At the r²SCAN level, Sc3Ni6Zn2 (Im-3m) shows a Re(ε) at 633 nm of -13 and an imaginary part of the dielectric constant at a wavelength of 633 nm of 36.